{"compound": "rhombohedral TiCaSb2", "space_group": "R-3m", "method": "r²SCAN+rVV10", "states at Fermi level with spin-orbit coupling [per eV per atom]": 0.29}
{"compound": "orthorhombic NiGeS3", "space_group": "Amm2", "method": "r²SCAN+rVV10", "formation energy [eV per atom]": -0.32}
{"compound": "hexagonal SnAgHo", "space_group": "P63mc", "method": "r2SCAN", "electrons per atom (filled shells, Sn 5p)": 3.3, "band centre from the Fermi level (filled shells, Sn 5p) [eV]": -2.69}
{"compound": "trigonal ordered W0.5Mo0.5Se0.25Te1.75", "space_group": "P3m1", "method": "rev-vdW-DF2", "hole mass (harmonic mean over directions) [m_e]": 1.588}
{"compound": "tetragonal Pt2MoMg", "space_group": "P4/mmm", "method": "r2SCAN", "nearest neighbours (Mo–Pt) [Å]": 2.76, "nearest neighbours (Mg–Mg) [Å]": 2.80}
{"compound": "orthorhombic Ag4CoFeSc6", "space_group": "Amm2", "method": "LDA", "remark": "doubtful: it includes the strain energy of another functional's geometry", "energy of mixing from Sc3CoAg2 and Sc3FeAg2 in the Cmmm structure [meV/atom]": -0.122}
{"compound": "orthorhombic BeCo2", "space_group": "Pnma", "method": "PBEsol+DMFT at 600 K with a fixed double counting", "magnetic ions' share of the states at the poorer edge of the gap by DMFT, taken as 0 if there is no gap or a wide band sets it [%]": 0.00}
{"compound": "hexagonal Pb3Zr5", "space_group": "P63/mcm", "system": "neutral Pb-on-Zr antisite defect (5-fold site), 32-atom supercell", "method": "r2SCAN", "mean outward shift of the defect site's first shell of neighbours [Å]": 0.076, "largest shift of a host atom [Å]": 0.119}
{"compound": "cubic Pd3CaO4", "space_group": "Pm-3n", "system": "electron transport", "method": "r²SCAN with spin–orbit coupling", "remark": "The undoped crystal's own electrons and holes change the coefficient by 10 μV/K or more up to 10²⁰ per cm³ at 300 K, up to 10²¹ at 600 K and up to 10²¹ at 900 K, and the second set's often at heavier doping and lower temperature too. Those values, of which some even have their sign reversed, hang on the overlap, and on giving electrons and holes the same relaxation time. r2SCAN can close a real gap", "Seebeck coefficient at 300 K (doping 1e+18 per cm³) [μV/K]": -10, "Seebeck coefficient at 300 K (doping 1e+19 per cm³) [μV/K]": -12, "Seebeck coefficient at 300 K (doping 1e+20 per cm³) [μV/K]": -33, "Seebeck coefficient at 300 K (doping 1e+21 per cm³) [μV/K]": -53}
{"compound": "rutile (TiO2)", "system": "Ti 2p3/2 core level", "method": "HSE06", "binding energy from the valence band top [eV]": 455.80}
{"compound": "MnBi2O6", "space_group": "P-31m", "method": "LDA", "remark": "not the ground state; doubtful: it includes the strain energy of another functional's geometry", "formation energy [eV per atom]": -1.24}
{"compound": "phenakite-type Li2SeO4", "method": "r2SCAN", "highest phonon frequency [cm-1]": 945, "highest longitudinal phonon frequency at gamma [cm-1]": 945, "mean phonon frequency [cm-1]": 426, "Debye temperature of the mean phonon frequency [K]": 816, "widest phonon gap [cm-1]": 283, "zero point energy [meV/atom]": 79.1}